- ordered zinc-blende In₀.₅Ga₀.₅As, Fe interstitial migration, q = +1, unpaired electrons: 3: r²SCAN (remark: The search reached its limit of time before it had tried every likely hop, so a lower path is likelier than usual) energy barrier for migration within the (0 0 1) plane 0.35 eV, upper bound on the 3D migration barrier 0.52 eV
- monoclinic Cu4 In7 Ni2 Sn1 (Pm, no. 6): MACE-MPA-0 (machine-learned potential) cell volume per atom 20.1 Å³/atom
- Cr2Pt9Ag (P4/mmm): r²SCAN ΔEf -0.23 eV atom⁻¹
- tetragonal Ba1 N2 Ti1 (P4/nmm, no. 129): HSE06 with spin–orbit coupling Seebeck coefficient S (undoped, DOS scattering, 900 K) -936 μV/K
- α-Si3N4 (P31c): r²SCAN ⟨ε_static⟩ 7.7, average polar phonon energy 120 meV, average phonon energy 78 meV [measured: static permittivity = 7.68 (α, CVD, at 35 GHz, density 3.15 g/cm3)]
- monoclinic B10 Ba4 Cl1 F2 Na1 O18(001) surface (P2₁/c, no. 14): r²SCAN (remark: perhaps lowered by a distortion) surface energy per unit area 0.80 J/m2
- Mg3CdSe4 (P-43m): r²SCAN r2SCAN phonon thermal conductivity in the a direction at 300 K from Boltzmann transport theory 9.35 W/(m K), lattice thermal conductivity along the b axis at 300 K (BTE, r2SCAN) 9.35 W/(m K), c-axis lattice thermal conductivity at 300 K from the Boltzmann transport equation with r2SCAN 9.35 W/(m K), phonon mean-free-path at a normalised accumulated thermal conductivity of 0.5 at 300 K (Peierls–Boltzmann equation, r²SCAN) 105.2 nm, isotopically pure average lattice thermal conductivity at 300 K (r2SCAN, BTE) 9.79 W/(m K), r2SCAN four-phonon scattering fraction for heat-carrying modes at 300 K 15.6 %
- tetragonal Li1 O2 Y1 (P4/nmm, no. 129): MGGAC onset of the high-absorption region (α ≥ 10/μm) 5.827 eV, reflectance R at λ = 589 nm 9.632 %, refractive index n (λ = 589 nm) 1.900, k at 589 nm 0.006, refractive index n (λ = 193 nm) 2.356, k at 193 nm 0.476
- monoclinic Mg1 O3 Pt1 (P2₁/c, no. 14): r²SCAN B0 190 GPa
- hexagonal Cu2 Ge1 Pd6 (P6̄2m, no. 189): GGA-PBEsol cell volume per atom 13.9 Å³/atom
- monoclinic Cs1 O19 P5 Ti3 (Cm, no. 8): HSE computed bandgap energy 4.64 eV
- FePt9In2 (P4/mmm): r²SCAN ΔEf -0.39 eV atom⁻¹
- Mg5ZnGa6 (Immm): r²SCAN elastic constant C11 96.2 GPa, elastic constant C12 38.4 GPa, elastic constant C13 30.8 GPa, elastic constant C22 105 GPa, elastic constant C23 39.6 GPa, elastic constant C33 96.2 GPa
- Sc8SbAs3Te4 (R-3m): r²SCAN arsenic 4s occupation number per atom 1.6, arsenic 4s band centre (filled states only, Fermi level at zero) -11.56 eV, arsenic 4p occupation number per atom 4.1, arsenic 4p band centre (filled states only, Fermi level at zero) -3.48 eV, tellurium 5s occupation number per atom 1.7, tellurium 5s band centre (filled states only, Fermi level at zero) -12.39 eV
- ordered Hf₀.₅Zr₀.₅O₂ (Pc, no. 7), (Y_Hf + Ga_Hf) complex, ordered arrangement of the alloy atoms: HSE pairing energy (Ga_Hf (q = 0) + Y_Hf (q = -1) → (Ga_Hf-Y_Hf) (q = -1), > 0 is attractive) 0.17 eV, pairing energy (Ga_Hf (q = -1) + Y_Hf (q = -1) → (Ga_Hf-Y_Hf) (q = -2), > 0 is attractive) -0.06 eV
- trigonal F9 Li4 V2 (P3̄c1, no. 165): r²SCAN+U convex hull distance ΔE_hull 34 meV/atom, density 3.32 g/cm^3
- trigonal Hf1 S3 Se1 V1 (P3m1, no. 156): r²SCAN+rVV10+SOC DOS near EF (about ±0.2 eV) 0.256 states/eV per atom, highest spin magnetic moment among all atomic sites 1.339 μ_B, maximum absolute local orbital moment 0.023 μ_B
- orthorhombic S3 Ta1 Tl1 (Pnma, no. 62), S_Tl defect, under the most favorable growth conditions for the defect: r²SCAN with HSE06 band edges (remark: further charges may be stable) formation energy at the VBM for charge state +3 -0.86 eV, formation energy at the VBM for charge state +2 -0.54 eV, formation energy at the VBM for charge state +1 -0.12 eV
- CsK3Cu2As2 (Pm): r²SCAN with spin–orbit coupling SOC-induced valence-band spin splitting 0.00 meV, conduction-electron spin splitting 0.00 meV, conduction-band spin-splitting coefficient α 0.11 eV Å
- cubic Po4 Ta1 Tl3 (I4̄3m, no. 217): r²SCAN shifted to the HSE06 gap with spin–orbit coupling long-wavelength limit of the optical refractive index n∞ 3.64, optical permittivity ε_opt 13.3, refractive index n (λ = 589 nm) 4.05, direct absorption edge (α = 1 μm⁻¹) 1.11 eV, computed offset of the absorption onset above the band gap 0.16 eV, direct absorption edge (α = 10 μm⁻¹) 1.42 eV
- rhombohedral La2 O6 Sr1 Ti1 (R3̄, no. 148): LAK computed minimum direct band gap 3.843 eV
- tetragonal Hf1 P2 Zr2 (P4/mbm, no. 127): r²SCAN maximum ρλ over the transport axes 29.6 ×10⁻¹⁶ Ω m²
- crystalline Os₃Au/a-ZrO₂ interface, with 4.5 O/nm² at the interface: r²SCAN (remark: a learned potential made the glass; this method failed its lab check) effective workfunction Φ_eff 5.171 eV
- rhombohedral Br1 H4 K5 (R3̄m, no. 166): r²SCAN+rVV10 nearest-neighbour K–H distance 2.86 angstrom, nearest-neighbour K–Br distance 3.18 angstrom
- monoclinic B4 C1 (Cm, no. 8), Al_C defect, 2a site at (0.82, 0, 0.7): r²SCAN with HSE06 band edges number of unpaired spins in charge state +1 0.00, number of unpaired spins in charge state 0 1
- rhombohedral As1 Sb1 (R3m, no. 160): HSE ΔEf 0.01 eV atom⁻¹
- ZrFe6Sn6 (P6/mmm): r²SCAN elastic constant C11 219 GPa, elastic constant C12 71.5 GPa, elastic constant C13 52.3 GPa, elastic constant C33 239 GPa, elastic constant C44 51.3 GPa
- monoclinic Ce1 Cs4 O4 (C2/m, no. 12): r²SCAN+rVV10 convex hull distance ΔE_hull 0.0 meV/atom, cohesive energy 4.23 eV atom⁻¹, density 5.62 g/cm^3
- tetragonal Ga2 Mg1 Mn1 Rh4 (P4/mmm, no. 123): r²SCAN shear modulus 92.7 GPa, Young's modulus 238 GPa, Poisson's ratio (μ) 0.29, density 9.52 g/cm^3, modulus of hydrostatic compression 186 GPa, Ranganathan–Ostoja-Starzewski anisotropy index 0.23
- trigonal Li1 Sc1 Te2 (P3m1, no. 156): r²SCAN cell volume per atom 28.6 Å³/atom
- SnSi2S6 (C2/c): AMSET without the carriers' screening of phonons (r²SCAN's bands fitted to HSE06's, with spin-orbit coupling) Fröhlich scattering fraction for holes in the impurity-free crystal at 600 K 97 %, AMSET peak σS² along the most favorable axis divided by σS² along the least favorable axis at equal p-type doping and 600 K 4.4, AMSET best-axis power factor S²σ at optimal hole doping at 600 K 4.5 μW/(cm K²), AMSET-predicted p-type electrical conductivity at a carrier density of 10¹⁹ cm⁻³ and T = 600 K 3 S/cm, μh (p = 10¹⁹ cm⁻³, 600 K, AMSET) 2 cm²/(V s)
- Sc4AuC2 (Cmcm): r²SCAN maximum ρλ over the transport axes 62.3 ×10⁻¹⁶ Ω m²